Calculated properties

Zn2MoO4(Se0.2Te0.8O3) [P2_1], statistically disordered mixed crystal / HSE06 / Eg to the CB edge at the BZ-boundary k-point (0, 0.5, 0.5) 4.96 eV
CuGaGeS4 [I-4] / r2SCAN (remark: without LO-TO splitting) / ω_max(Γ) 381 cm^-1
Li5O5Ta [C2/m], thulium at the lithium position, site 4i at 0.29 0 0.15, in the growth that favours it most / r2SCAN with HSE06 band edges (remark: further charges may be stable) / formation energy in the +2 charge state with the Fermi level at the valence band maximum -6.07 eV / formation energy in the +1 charge state with the Fermi level at the valence band maximum -1.69 eV / formation energy in the 0 charge state with the Fermi level at the valence band maximum 3.56 eV
CoO6PdY2 [P2_1/c] / r2SCAN+U / oxygen 2p occupation number per atom 5.0 / centroid of the occupied O 2p PDOS (E_VBM = 0) -2.99 eV
B4Mn3 [Immm], neutral boron vacancy, site 4i at 0 0 0.43, B-rich / r2SCAN / unrelaxed formation energy E_f 1.39 eV / net moment change -0.4 Bohr magnetons
ordered Hf0.25Zr0.25Ti0.5Se0.5Te1.5 [Pm], 1 + 1 superlattice / LDA / D(E) averaged from about 0.4 eV below to about 0.4 eV above EF 0.444 states/eV per atom
amorphous Si0.677C0.323:H (35 at.% H, 1.864 g/cm3) / r2SCAN+rVV10 (remark: a learned potential made the glass; the alloy has partly unmixed) / pressure (p) -0.9 GPa
Co2NiPt [Pmma], at 2 GPa / PBEsol / net spin moment 1.07 μB per atom
rhombohedral Al2O3(0001) with a cubic K2Se(111) overlayer / r2SCAN+rVV10 / work of separation (WoS) 1.15 J m⁻² / shortest interfacial contact distance 2.46 Å / dipole-induced potential shift at the interface -2.08 eV
orthorhombic Cu3Sn(001) with a hexagonal Pt2Ge(10-10) overlayer / r2SCAN+rVV10 / work of separation (WoS) 2.50 J m⁻² / shortest interfacial contact distance 2.45 Å / ΔΦ (Pt2Ge relative to Cu3Sn) 0.526 eV
AgCoO2 [P6_3/mmc], nickel at the cobalt position / r2SCAN with HSE06 band edges / ZPL position for electron capture by a center of charge +1 1.49 eV / relaxation energy for electron capture in charge state +1 0.21 eV / average vibrational quantum for electron capture by a centre of charge +1 62 meV / lower bound on the Huang–Rhys factor S for electron capture in charge state +1 3.3 / configuration-coordinate crossing-point barrier for electron capture by the +1 charge state 2.00 eV / PL peak position for radiative electron capture by the +1 charge state 1.28 eV
Ba2Pt4Sb3Sr [P-4m2] / r2SCAN+rVV10 / density of states at the Fermi energy including spin-orbit interaction 0.42 per eV per atom
cubic BaTe(100) with a cubic Ir(111) overlayer / r2SCAN+rVV10 / shortest interfacial contact distance 2.73 Å / dipole-induced potential shift at the interface 2.53 eV
Co5Pd [C2/m] / r2SCAN / worst-axis resistivity scaling figure of merit ρ0 × λ 8.84 ×10⁻¹⁶ Ω m² / spin polarization of the current 58 %
AgCaGe2Ni [I-4m2] / r2SCAN / electronic DOS at the Fermi energy 0.53 per eV per atom
ordered Hg0.25Zn0.75Te [Pmn2_1] / phonons at Γ and the response to a field (r2SCAN+rVV10) / AMSET input static dielectric constant ε0 11.9 / effective polar optical phonon energy ħω_po 18 meV
Li2AcReN4 [Pmn21] / r2SCAN / electron band mass 2.50 m₀
C3H9NOSi [P21/c] / r2SCAN+rVV10 shifted to the HSE06 gap / energy at which direct absorption first reaches 1 per micrometre 5.86 eV / computed blueshift of the absorption onset from the bandgap 0.03 eV / energy at which direct absorption first reaches 10 per micrometre 5.95 eV / α_dir(589 nm) 0.00 per μm / ideal solar cell efficiency for a 0.5 μm thick absorber with direct absorption only 0.0 %
mullite-type Al2Bi2Ga2O9 / r2SCAN / 1D u_rms(Bi) at 0 K 0.031 Å / 1D u_rms(Ga) at 0 K 0.036 Å / 1D u_rms(Al) at 0 K 0.042 Å / 1D u_rms(O) at 0 K 0.055 Å
GaPdSn [F-43m] / r2SCAN / position of the reflectivity dip 670 nm / minimum reflectance of the dip 53 %
Ta2NbWRu2 [Cmmm] / PBEsol / D(E) averaged from about 0.2 eV below to about 0.2 eV above EF 0.712 states/eV per atom
AlCl6Fr2K [Fm-3m] / AK13 / median optical transition energy E_med 13.29 eV
Br6RbSnV [P312] / r2SCAN+U+rVV10 / E_hull 73 meV atom⁻¹ / ρ 3.86 g cm⁻³ / formation energy with SOC -1.163 eV atom⁻¹
Fe10Mo2Y [Immm] / r2SCAN / minimum Mo–Mo interatomic distance 2.35 Å / minimum Fe–Fe interatomic distance 2.42 Å / NN Y–Fe separation 2.98 Å
In4B6O15 [R3] / r2SCAN / shear modulus G 36.8 GPa / Young's modulus E 94.5 GPa / Poisson's ratio 0.29 / ρ 3.85 g cm⁻³ / inverse volume compressibility 62.4 GPa / universal anisotropy index A^U 2.2
ordered BeCd0.5Zn0.5Te2 [P3m1] / GAM / cell volume per atom 29.1 Å³/atom
alpha-cristobalite GeO2, fluorine at the oxygen position / r2SCAN with HSE06 band edges / (+1/-1) thermodynamic transition level above the valence band edge 3.86 eV / (+1/-1) thermodynamic transition level below the conduction band edge 1.59 eV
IrRbSe2 [R3m], on the lattice of KIrSe2 / M11 / computed band gap 6.31 eV
Al0.8125In0.1875Sb/AlSb heterojunction, strained to Al0.8125In0.1875Sb (001) / HSE06 + SOC / CBO (AlSb − Al0.8125In0.1875Sb) -0.103 eV / VBO (Al0.8125In0.1875Sb − AlSb) 0.041 eV / computed Eg(In0.1875Al0.8125Sb) 1.482 eV / computed Eg(AlSb) 1.420 eV
Ca4F10Li [C2/m] / r2SCAN / energy separation between the spin-up and spin-down valence-band maxima 0.08 eV
GaInO4Zn [P2/m], complex formed by a hydrogen interstitial defect and tin at the indium position, an ordered alloy / HSE06 (remark: shallow levels aren't counted) / q (only stable state) 2 e
HfS [I4_1md] / LDA / lowest zone-centre optic mode frequency (negative when imaginary) 130.1 cm^-1